{"compound": "rhombohedral GaAlO3", "space_group": "R32, #155", "system": "at T = 600 K", "method": "r2SCAN", "frequency below which heat is carried (50%) [cm-1]": 96, "frequency below which heat is carried (90%) [cm-1]": 355}